Simulation summary

Task: estimate the HSE06 result for CuNCO (Cm).
Answer: calculated band-gap energy 4.0 eV

Task: estimate the r²SCAN result for Sr<sub>2</sub>ZnO<sub>2</sub>Cl<sub>2</sub> (C2/m).
Answer: lowest Γ-point phonon frequency excluding acoustic modes (imaginary reported as negative) 83.06 1/cm, orientationally averaged electronic relative permittivity ε<sub>r</sub>,∞ 3.213 and polarization-averaged long-wavelength refractive index 1.792

Task: estimate the r²SCAN+rVV10 result for Pr<sub>2</sub>Cd<sub>3</sub>Sb<sub>4</sub> (Cmcm).
Answer: formation energy per atom -0.6 eV atom⁻¹

Q: What does PET-MAD-S 1.6+D3(BJ) (machine-learned potential) give for C<sub>3</sub>BrN (P2<sub>1</sub>/m)?
A: The lowest Γ-point phonon frequency excluding acoustic modes (imaginary reported as negative) is 15.83 1/cm.

Q: What does r²SCAN+rVV10 give for the Ti (0001)/VSi-terminated V<sub>3</sub>Si (001) (A15 structure) interface?
A: The interfacial cleavage energy is 4.58 J m⁻², the work of adhesion (lesser of the work of separation and twice the metal surface energy) is 4.58 J m⁻², the contact angle is 25 deg and the equilibrium interface separation d<sub>eq</sub> is 2.12 Å.

Q: What does r²SCAN+U and HSE06 give for Fe<sub>2</sub>Pd(P<sub>2</sub>O<sub>7</sub>)<sub>2</sub> (P2<sub>1</sub>/c)?
A: The ω<sub>LO</sub>,max is 1311 1/cm.

Q: What does PBEsol give for ZrAuSn<sub>2</sub> (P4/mmm)?
A: The lowest Γ-point phonon frequency excluding acoustic modes (imaginary reported as negative) is 70.34 1/cm.

Q: What does r²SCAN with HSE06 band edges give for Si on As's site in AlAsO4 (P3121) (remark: further charges may be stable)?
A: The number of singly occupied orbitals in the 0 charge state is 1 and the number of singly occupied orbitals in the -1 charge state is 0.00.

Q: What does r²SCAN give for HfNbSi (Pnma)?
A: The mean atomic volume is 18 Å³ per atom.

Task: estimate the PBEsol result for HfZrTiSiS<sub>8</sub> (I-4).
Answer: formation energy per atom -1.2 eV atom⁻¹

Q: What does revPBE0 give for In<sub>7</sub>As<sub>2</sub>Sb<sub>5</sub> (R3m) (+1.5% uniaxial strain along [11-20], other dimensions held)?
A: The calculated band-gap energy is 0.4 eV.

Q: What does r²SCAN+rVV10 give for amorphous silicon lithium yttrium oxide (Li/(Si+Li+Y) = 0.21, Y/(Si+Li+Y) = 0.11) (remark: a learned potential made the glass; this method failed its lab check; its conductivities tend to be low)?
A: The Allen-Feldman thermal conductivity at 100 K is 0.435 W/m-K, the Allen-Feldman thermal conductivity at 150 K is 0.601 W/m-K, the Allen-Feldman thermal conductivity at 200 K is 0.717 W/m-K, the Allen-Feldman thermal conductivity at 250 K is 0.801 W/m-K, the Allen-Feldman thermal conductivity at 400 K is 0.952 W/m-K and the Allen-Feldman thermal conductivity at 500 K is 1.01 W/m-K.

Q: What does r²SCAN give for MgB (R-3m)?
A: The B-2p N(E<sub>F</sub>) per eV per B atom is 0.25.

Q: What does r²SCAN+rVV10 give for Sn<sub>6</sub>As<sub>2</sub>TeS<sub>3</sub> (C2/m)?
A: The EFG V<sub>zz</sub> (As) is -3.52 ×10²¹ V/m², the EFG asymmetry (As) is 0.60, the size of the As NMR quadrupolar coupling C<sub>Q</sub> is 26.5 MHz, the highest pure quadrupole resonance frequency of arsenic is 14.0 MHz, the EFG V<sub>zz</sub> (Te) is 16.3 ×10²¹ V/m² and the EFG asymmetry (Te) is 0.47.

Q: What does GFN1-xTB (tight binding) give for a neutral Ge interstitial in SnGe11 (C222) (24-atom cell)?
A: The D(E) averaged from about 0.4 eV below to about 0.4 eV above E<sub>F</sub> is 0.271 states/eV per atom.

Task: estimate the r²SCAN with HSE06 band edges result for the O<sub>Te</sub> defect in orthorhombic iron ditelluride (remark: further charges may be stable).
Answer: ε(+/−) − E<sub>v</sub> 0.40 eV and E<sub>c</sub> − ε(+/−) 0.69 eV

Q: What does r²SCAN give for the Sr<sub>2</sub>Ir<sub>2</sub>In (11-1) surface (C2/c)?
A: The WF is 2.9 eV.

Task: estimate the r²SCAN shifted to the HSE06 gap result for YbBO3 (R-3c).
Answer: index of refraction at 589 nm for light polarized perpendicular to the c-axis 1.77 and refractive index along the c axis at 589 nm 1.70
As measured, YbBO3 (phase not stated) has a refractive index of 1.812 (at 589 nm, middle principal value).

Task: estimate the r²SCAN+U and HSE06 result for orthorhombic GdMn<sub>2</sub>O<sub>5</sub>.
Answer: frequency of the strongest IR mode 435 1/cm, intensity of the strongest IR band 1713 km/mol, summed IR intensity ΣI_IR 6995 km/mol and ω<sub>LO</sub>,max 725 1/cm

Q: What does r²SCAN+rVV10 give for LaGeBi (Cmcm)?
A: The reflectivity (450 nm) is 49 %, the reflectivity (550 nm) is 47 %, the reflectivity (633 nm) is 50 % and the reflectivity (650 nm) is 51 %.

Q: What does r²SCAN+D4 give for La<sub>2</sub>Br<sub>4</sub>ICl (Amm2)?
A: The mean atomic volume is 32 Å³ per atom.

Task: estimate the r²SCAN+rVV10 result for In<sub>3</sub>SnBi (C2/m).
Answer: hyperbolic bandwidth 0.00 eV and average imaginary part of the interband relative permittivity (800–2500 nm) 92

Q: What does r²SCAN+rVV10 give for CuAl<sub>5</sub>Te<sub>8</sub> (P-42m)?
A: The K/μ is 1.73, the longitudinal sound velocity v<sub>L</sub> is 3.78 km/s, the sound velocity v<sub>T</sub> (shear mode) is 2.16 km/s, the Debye-averaged speed of sound is 2.40 km/s, the Debye temperature θ<sub>D</sub> is 229 K and the minimum lattice thermal conductivity is 0.47 W/m-K.

Task: estimate the r²SCAN and r²SCAN+rVV10 result for In<sub>3</sub>AsP<sub>2</sub> (Cc) (remark: signs depend on the cell's orientation).
Answer: ionic contribution to the electro-optic coefficient r<sub>33</sub> -1.27 pm/V, ionic contribution to the electro-optic coefficient r<sub>21</sub> -0.88 pm/V, ionic contribution to the electro-optic coefficient r<sub>62</sub> -0.88 pm/V, ionic contribution to the electro-optic coefficient r<sub>11</sub> 0.88 pm/V, ionic contribution to the electro-optic coefficient r<sub>42</sub> 0.62 pm/V and ionic contribution to the electro-optic coefficient r<sub>23</sub> 0.62 pm/V